Simulation summary

Formula	Space group	Theory	Lattice vibrational entropy at 50 K [J/(mol K)]	Lattice vibrational entropy at 100 K [J/(mol K)]	Lattice vibrational entropy at 200 K [J/(mol K)]	Lattice vibrational entropy at 298 K [J/(mol K)]	Lattice vibrational entropy at 600 K [J/(mol K)]	Lattice vibrational entropy at 1000 K [J/(mol K)]
Ca₃SbBO₃	#194	r²SCAN	13.6	54.4	131.2	188.8	306.4	401.6